Computed values

| formula | space group | theory | result |
|---|---|---|---|
| Rb$_5$Pb$_6$O$_9$ | C2/m, monoclinic | r2SCAN | cell volume 1036 Å³; number of formula units Z 2 |
| CaMgAgLa | F$\bar{4}$3m, cubic | PBEsol | conventional cell volume 436.7 Å³; number of atoms in the cell 16 |
| Pb$_2$ZnTe$_3$ | P$\bar{3}$m1, trigonal | vdW-DF-cx | unit cell volume (Z = 1) 183.4 Å³ |
| ZnIn4SiN6 | Cm | SevenNet-0 (machine-learned potential) | volume of the conventional unit cell 339.8 Å³; number of formula units Z 2; volume per atom 14.16 Å³ |